First-principles data

V2PaErO8 (space group No. 82) / r2SCAN / Pa local moment (4f moments not included): 0.14 μ_B